Simulation summary

| Crystal | Symmetry | Functional | Remark | Result |
|---|---|---|---|---|
| alpha′-Ag3In | Pm-3m | PET-MAD-S 1.6 (machine-learned potential) | - | volume of the conventional unit cell 73.76 Å³; number of atoms in the cell 4 |
| Pb2HfTaO6 | P4/mmm | PET-OMAD-S (machine-learned potential) | - | volume of the conventional unit cell 135.2 Å³; number of formula units Z 1 |
| Ba₃HfSe₅ | P4/ncc, No. 130 | r²SCAN | - | volume of the conventional unit cell (Z = 4) 1168 Å³; volume per atom 32.45 Å³ |
| BaSrHf₂O₆ | P4/mmm, No. 123 | DFT-LDA | - | volume of the conventional unit cell 136.7 Å³; number of formula units Z 1 |
| Fe₃Co₃Pt₂ | Pmm2, No. 25 | r²SCAN | - | volume of the conventional unit cell (Z = 1) 102.2 Å³ |
| LiGeN | Pnma, No. 62 | GGA-PBEsol | - | volume of the conventional unit cell (12 atoms) 298.1 Å³; volume per atom 24.84 Å³ |
| WSe₃ | P4/ncc, No. 130 | PET-MAD-S 1.6+D3(BJ) (machine-learned potential) | doubtful: it relaxed to a cell whose proportions differ from the given one's by over 8% | volume of the conventional unit cell 435.9 Å³; number of formula units Z 4 |
| Al₅N₃O₃ | Pmm2, No. 25 | GGA-PBEsol | - | volume of the conventional unit cell (Z = 1) 125.0 Å³ |
| BaSiH2 | Pnma | GGA-PBEsol | - | volume of the conventional unit cell (Z = 4) 273.6 Å³ |
| TaTi₃CN | Imm2, No. 44 | PET-OMAD-S (machine-learned potential) | - | volume of the conventional unit cell (12 atoms) 155.2 Å³; volume per atom 12.93 Å³ |
| Cu₇GaAl₆O₁₄ | P6₃/m, No. 176 | r²SCAN | - | volume of the conventional unit cell 562.2 Å³; number of formula units Z 2; volume per atom 10.04 Å³ |
| Hf₂Nb₅ | R3̄m, No. 166 | MACE-MPA-0 (machine-learned potential) | - | volume of the conventional unit cell (hexagonal axes, Z = 3) 405.9 Å³ |